DFT results

[DFT (r2SCAN)] SmNiGa4 in Cmcm: CIE 1976 lightness = 81, a* = 1, CIELAB yellow-blue coordinate b* = 0.00, chroma C* = 1
[DFT (r2SCAN)] Ni2Zn2Ga in C2/m: CIE 1976 lightness = 73, a* = 6, CIELAB yellow-blue coordinate b* = 2, chroma C* = 6
[DFT (r2SCAN)] ScPdIn in P-62m: CIE 1976 lightness = 79, a* = 4, CIELAB yellow-blue coordinate b* = 9, chroma C* = 10
[r²SCAN+rVV10] La4BiTe3 in I4/mmm: CIE 1976 lightness = 55, a* = 3, CIELAB yellow-blue coordinate b* = -6, chroma C* = 6
[DFT (r2SCAN)] La3Ag2Al7 in R-3m: CIE 1976 lightness = 83, a* = -1, CIELAB yellow-blue coordinate b* = 2, chroma C* = 2
[DFT (r2SCAN)] La2ZnGa4Al3 in P-4m2: CIE 1976 lightness = 82, a* = 1, CIELAB yellow-blue coordinate b* = -1, chroma C* = 1
[DFT (r2SCAN)] Hf2Pd9Zn in P4/mmm: CIE 1976 lightness = 81, a* = -1, CIELAB yellow-blue coordinate b* = -3, chroma C* = 3
[DFT (r2SCAN)] La2PdAu3Ga4 in P-4m2: CIE 1976 lightness = 81, a* = -3, CIELAB yellow-blue coordinate b* = 11, chroma C* = 12
[DFT (r2SCAN)] Y3NiZn in Fmmm: CIE 1976 lightness = 78, a* = 2, CIELAB yellow-blue coordinate b* = 5, chroma C* = 5
[DFT (r2SCAN)] MoPt4Cu in C2/m: CIE 1976 lightness = 86, a* = 0.00, CIELAB yellow-blue coordinate b* = 1, chroma C* = 1
[DFT (r2SCAN)] MgCoSn3 in C2/m: CIE 1976 lightness = 82, a* = 0.00, CIELAB yellow-blue coordinate b* = -2, chroma C* = 2
[DFT (r2SCAN)] SrYAu2Ga2 in P-3m1: CIE 1976 lightness = 78, a* = 1, CIELAB yellow-blue coordinate b* = 13, chroma C* = 13
[DFT (r2SCAN)] Y3Ni2Ru in P4/mmm: CIE 1976 lightness = 74, a* = 4, CIELAB yellow-blue coordinate b* = 3, chroma C* = 5
[DFT (r2SCAN)] CaYGa2 in Fm-3m: CIE 1976 lightness = 82, a* = -3, CIELAB yellow-blue coordinate b* = -6, chroma C* = 7
[DFT (r2SCAN)] CoIr2Ga3 in P4/mmm: CIE 1976 lightness = 75, a* = 2, CIELAB yellow-blue coordinate b* = 6, chroma C* = 7
[DFT (r2SCAN)] Sr2CuAu6Sn in C2/m: CIE 1976 lightness = 83, a* = -1, CIELAB yellow-blue coordinate b* = 4, chroma C* = 4
[DFT (r2SCAN)] HfZrGa2 in Amm2: CIE 1976 lightness = 71, a* = 4, CIELAB yellow-blue coordinate b* = 4, chroma C* = 6
[DFT (r2SCAN)] V2AuC in R-3m: CIE 1976 lightness = 82, a* = -2, CIELAB yellow-blue coordinate b* = 9, chroma C* = 9
[DFT (r2SCAN)] Zr6CuAg in I4/mmm: CIE 1976 lightness = 83, a* = 1, CIELAB yellow-blue coordinate b* = 6, chroma C* = 7
[DFT (r2SCAN)] Nb2Pd8In in C2/m: CIE 1976 lightness = 80, a* = 1, CIELAB yellow-blue coordinate b* = 1, chroma C* = 1
[DFT (r2SCAN)] VRh4Pt3 in I4/mmm: CIE 1976 lightness = 90, a* = 1, CIELAB yellow-blue coordinate b* = 1, chroma C* = 1
[DFT (r2SCAN)] TiNbPd4 in Pmmm: CIE 1976 lightness = 76, a* = 1, CIELAB yellow-blue coordinate b* = -2, chroma C* = 2
[DFT (r2SCAN)] AuSb2P in Pmm2: CIE 1976 lightness = 85, a* = 2, CIELAB yellow-blue coordinate b* = -5, chroma C* = 6
[r²SCAN+rVV10] HgSnPo in P4/nmm: CIE 1976 lightness = 85, a* = 1, CIELAB yellow-blue coordinate b* = 1, chroma C* = 1
[r²SCAN+rVV10] Ba2SrSbN in P4/mmm: CIE 1976 lightness = 62, a* = 0.00, CIELAB yellow-blue coordinate b* = -1, chroma C* = 1
[DFT (r2SCAN)] LuB2C2 in P4/mbm: CIE 1976 lightness = 63, a* = 13, CIELAB yellow-blue coordinate b* = 15, chroma C* = 20
[DFT (r2SCAN)] Pr2Al3Ge4 in Cmce: CIE 1976 lightness = 83, a* = 0.00, CIELAB yellow-blue coordinate b* = 1, chroma C* = 1
[DFT (r2SCAN)] YCu4P3 in P4/nmm: CIE 1976 lightness = 75, a* = -1, CIELAB yellow-blue coordinate b* = -1, chroma C* = 1
[DFT (r2SCAN)] Y2ScCuAl3Ge2 in Amm2: CIE 1976 lightness = 78, a* = 1, CIELAB yellow-blue coordinate b* = 0.00, chroma C* = 1
[DFT (r2SCAN)] TaNb6Mo5 in Cmmm: CIE 1976 lightness = 80, a* = 1, CIELAB yellow-blue coordinate b* = -1, chroma C* = 2
[DFT (r2SCAN)] NbCuZn11 in C2/m: CIE 1976 lightness = 79, a* = -3, CIELAB yellow-blue coordinate b* = -3, chroma C* = 4
[DFT (r2SCAN)] Sr2NiGa3 in Pmm2: CIE 1976 lightness = 82, a* = -4, CIELAB yellow-blue coordinate b* = 18, chroma C* = 18